Calculated properties

## PtNi in P4/nmm
PBE results
total moment μ_tot: 0.94 μB per formula unit

## MoReTe4 in P-6m2
LDA results
total moment μ_tot: 0.38 μB per formula unit

## szomolnokite (FeSO4·H2O) in C2/c, No. 15
r2SCAN+D4 results
remark: in its own antiferromagnetic order
total moment μ_tot: 0.00 μB per formula unit

## As2Hf3S4 in P-3m1, No. 164
r2SCAN+rVV10 results
total moment μ_tot: 0.00 μB per formula unit

## CoPt8 in I4/mmm
PBEsol results
total moment μ_tot: 3.95 μB per formula unit

## CsAlS2 in Fddd
PBE results
total moment μ_tot: 0.00 μB per formula unit

## Sb2TeI in R-3m
r2SCAN+rVV10 results
total moment μ_tot: 0.00 μB per formula unit

## CrMg30O32Zn in P4/mmm, No. 123
r2SCAN+U results
total moment μ_tot: 4.00 μB per formula unit

## CrRbSe4Sn in P1, No. 1
LDA+U results
remark: another spin order may be lower
total moment μ_tot: 3.00 μB per formula unit

## BCa2GaO5 in Ima2, No. 46
r2SCAN results
total moment μ_tot: 0.00 μB per formula unit

## Fe5Ni6Pd in Cmmm, No. 65
PBEsol results
total moment μ_tot: 17.45 μB per formula unit

## Cl12GaLa7 in R-3, No. 148
r2SCAN+rVV10 results
total moment μ_tot: 0.00 μB per formula unit

## cubic PbTiO3 in Pm-3m
r2SCAN+rVV10 results
total moment μ_tot: 0.00 μB per formula unit

## AlCo3Ge2 in P6/mmm, No. 191
LDA results
total moment μ_tot: 0.00 μB per formula unit

## BaCaO8W2 in C2/m, No. 12
HSE06 results
total moment μ_tot: 0.00 μB per formula unit

## CdIn4MgS4Se4 in F-43m, No. 216
r2SCAN+rVV10 results
total moment μ_tot: 0.00 μB per formula unit

## hexagonal Laves phase Al2Zr
revTPSS results
total moment μ_tot: 0.00 μB per formula unit

## Ag2IKS in Fmm2, No. 42
r2SCAN+rVV10 results
total moment μ_tot: 0.00 μB per formula unit

## As4F6Ni3O6 in I-43m, No. 217
r2SCAN results
remark: another spin order may be lower
total moment μ_tot: 1.99 μB per formula unit

## Co12Cu2Fe15Ga3 in R-3m, No. 166
r2SCAN results
total moment μ_tot: 66.37 μB per formula unit

## Be9Co2Si in P-4m2, No. 115
r2SCAN results
total moment μ_tot: 0.00 μB per formula unit

## CsO4RbSc2 in P-6m2, No. 187
r2SCAN+rVV10 results
total moment μ_tot: 0.00 μB per formula unit

## MgPd2Sn in P4/mmm
r2SCAN results
total moment μ_tot: 0.00 μB per formula unit

## RaSn in Cmcm, No. 63
r2SCAN results
total moment μ_tot: 0.00 μB per formula unit